According to r2SCAN, KAu₅Ga₈ in P-3m1 has an average volume per atom of 21.3 A^3/atom.
At the r2SCAN+rVV10 level, LaPd₃(110)/rhombohedral BaTiO₃(11-20) (remark: this method failed a lab check: work of separation) shows a work per unit area to separate the interface into two free surfaces of 1.89 J m-2.
According to PBEsol + spin-orbit coupling, Hf₃C₂N in P-3m1 has an electron-phonon resistivity at 300 K of 10.0 μΩ·cm.
According to r2SCAN+rVV10 shifted to the HSE06 gap, Cu₃NbTe₃Se in R3m has a calculated absorption onset relative to the band gap of 0.76 eV, an E_onset (direct absorption, α = 10/μm) of 2.47 eV, an absorption coefficient at 589 nm from direct transitions of 0.00 per μm and a limiting efficiency of a 0.5-micrometre-thick solar cell based on the direct absorption spectrum of 11.1 %.
At the r2SCAN level, Hf₂TaFe₅B₂ in P4/mbm shows a μ_0M_s of 0.11 T and a spin polarization at EF of -26 %.
At the r2SCAN level, SrCa₅Mg₆ in Cmmm shows a DOS at EF of 0.79 per eV per atom.
At the r2SCAN+U level, ZnCr₂O₆ in C2/m (T = 300 K) shows a cubic anharmonicity of the forces at classical thermal amplitudes as a percentage of the harmonic term of 15, a Γ_4ph as a percentage of Γ_total for heat-carrying phonons of 17 and a Wigner coherence term as a percentage of total κL of 24.
According to r2SCAN+rVV10, Ag2InGaTe4 in I-4 (at 300 K) has a lattice thermal conductivity (kL) of 1.5 W/mK, a lattice thermal conductivity without isotope scattering of 1.5 W/mK, a phonon thermal conductivity for a grain size of 100 nm of 0.88 W/mK, a lattice thermal diffusivity (D_lat) of 1.2 mm²/s, an isochoric volumetric heat capacity of 1.27 MJ/(m³ K) and a heat-capacity-weighted mean anharmonic linewidth relative to frequency (%) of 4.3.
At the r2SCAN level, HfSiGe₂O₈ in Cmmm shows a formation energy per atom of -2.47 eV atom⁻¹.
At the r2SCAN level, Sr₃MgGe₂O₈ in P-3m1 shows a splitting of the top two valence bands of 0.08 eV.
According to r2SCAN, LaMg₁₁Cu in C2/m has a mean net atomic charge of La from Bader analysis of 1.07 e and a mean net atomic charge of Cu from Bader analysis of -4.98 e.
At the r2SCAN with the coupling to phonons level, Zr8N5 in R-3m shows a γ (r2SCAN, with SOC correction if any) of 27.72 mJ/(mol K²).
At the r2SCAN level, HfVPd6 in P63/mmc shows an average volume per atom of 15.2 A^3/atom.
According to r2SCAN, YB3 in Pmc21 has a ρ_calc of 4.57 g/cm3, a formation energy with respect to competing phases of 64 meV/atom, a crystal binding energy relative to isolated atoms of 6.27 eV atom⁻¹ and a Fermi-level density of states of 0.14 per eV per atom.
At the LDA level, Al₇PAs₂Sb₄ in R3m (in the Ga₇PAs₂Sb₄ lattice) shows a calculated VBM–CBM gap of 0.35 eV.
According to r2SCAN, CsSnSb in P63mc has a r2SCAN-calculated gap in the absence of spin-orbit effects of 0.49 eV.
According to r2SCAN, Ca₂Pt₂Ge in C2/c has a calcium 3d density of states at the Fermi energy per eV per calcium atom of 0.31, a platinum 5d density of states at the Fermi energy per eV per platinum atom of 0.25, a germanium 4s density of states at the Fermi energy per eV per germanium atom of 0.032 and a germanium 4p density of states at the Fermi energy per eV per germanium atom of 0.65.
At the r2SCAN level, SrMg(SO₄)₂ in R-3 shows a mean on-site force constant Φii of Sr of 64 N/m, a mean on-site force constant Φii of Mg of 150 N/m, a mean on-site force constant Φii of S of 1278 N/m and a mean on-site force constant Φii of O of 375 N/m.
According to r2SCAN with HSE06 band edges, interstitial S in LaInS3 in Pnma has a ZPL of the conduction-band-to-defect transition (initial charge state +2) of 1.02 eV and a classical barrier for nonradiative electron capture in the +2 charge state of 0.00 eV.
According to DD-r2SCANH, Eu₂CN₂Cl₂ in C2/m has a maximum site-projected spin moment of 6.635 Bohr magnetons.
At the r2SCAN+rVV10 level, CsKAg₄Te₂Se in C2/m shows a formation energy per atom of -0.56 eV atom⁻¹.
At the r2SCAN level, Ca2MgRhO6 in C2/m shows a ΔE_hull of 44 meV/atom, a crystal binding energy relative to isolated atoms of 5.01 eV atom⁻¹ and a ρ_calc of 4.42 g/cm3.
At the r2SCAN with hybrid band edges level, 4H-SiC with an a-Ta₀.₇La₀.₃O₁.₆N₀.₄ overlayer (remark: a learned potential made the glass) shows a valence-edge offset (hole barrier) of 1.132 eV.
According to r2SCAN, Mg₂Ir in I4/mmm has a compression modulus of 84 GPa.
According to r2SCAN, PrAgSn in P6₃mc has a Vzz(Ag) of 4.78 ×10²¹ V/m², an EFG asymmetry (Ag) of 0.00, a Vzz(Sn) of 5.54 ×10²¹ V/m² and an EFG asymmetry (Sn) of 0.00.
According to HSE06 + spin-orbit coupling, electron transport in Ag₂InBS₄ in I-4 has a thermopower at 600 K for a doping level of 1e+18 cm⁻³ of -389 μV K⁻¹, a thermopower at 600 K for a doping level of 1e+19 cm⁻³ of -201 μV K⁻¹ and a thermopower at 600 K for a doping level of 1e+20 cm⁻³ of -66 μV K⁻¹.
According to r2SCAN+rVV10, ZrVP in Pnma has a shear elastic modulus of 117 GPa and a modulus of elasticity in tension of 292 GPa.
According to r2SCAN, NbSi in Cmcm has a net magnetization of 0.00 Bohr magnetons per atom.
According to r2SCAN, La₂Pt₃GaSn₄ in P-4m2 has an absolute value of eQV_zz/h at the gallium nucleus of 35.8 MHz and a highest NQR transition frequency for Ga of 17.9 MHz.
According to r2SCAN+rVV10, KIn4As3 in P-3m1 has a compression modulus of 39 GPa.
At the r2SCAN level, BaLa₃Ir in C2/m shows a compression modulus of 21 GPa.
According to r2SCAN+rVV10, the (101) facet of IO₂F in P2₁2₁2₁ (F termination above O, from the bulk band edges) has a surface electron affinity of 4.30 eV.